DFT results

Formula, Symmetry, Theory, Result
PrYCo2I, P-6m2, GGA-PBEsol, volume of the unit cell (10 atoms) 225.7 Å³
Hg2Zn3CdS5Se, "Cm, no. 8", DFT-LDA, volume of the unit cell (Z = 2) 526.0 Å³
Pt4Sc3Li, "Im-3m, no. 229", r2SCAN+rVV10, volume of the unit cell 264.3 Å³; number of atoms in the cell 16
SBr2, "Pnn2, no. 34", r2SCAN+D4, volume of the unit cell 186.1 Å³; number of formula units Z 2
GeSi7, "R3, no. 146", r²SCAN, volume of the unit cell (hexagonal axes) 446.8 Å³; number of formula units Z 3; volume per atom 18.62 Å³
Ru2B3, P63/mmc, GGA-PBEsol, volume of the unit cell (Z = 2) 92.30 Å³; volume per atom 9.230 Å³
Al2BiS4, "P4/nnc, no. 126", r2SCAN+rVV10, volume of the unit cell (28 atoms) 670.9 Å³
VCoO3, "Pnma, no. 62", r2SCAN+U, volume of the unit cell 206.6 Å³; number of formula units Z 4